compound & symmetry & theory & result \\
\hline
Sc4GeSe3 & Cmmm & PET-OMat-S (machine-learned potential) & E$_f$ -1.46 eV/atom \\
Sc3Ni2IrSn3 & P-62m & r²SCAN & average partial charge on scandium by Bader partitioning 1.55 e; average partial charge on nickel by Bader partitioning -1.16 e; average partial charge on iridium by Bader partitioning -1.61 e; average partial charge on tin by Bader partitioning -0.25 e \\
lutetium bismuth gallium sulfide (Lu$_2$BiGaS$_6$) & P2$_1$/m & r2SCAN+rVV10 & magnitude of the Ga quadrupole coupling constant 16.3 MHz; highest zero-field quadrupole resonance frequency of the Ga nuclei 8.92 MHz \\
Y2Ag5Al5 & Pmmm & r²SCAN & real part of the relative permittivity at 633 nm 4.8; imaginary dielectric function ε$_2$(633 nm) 21 \\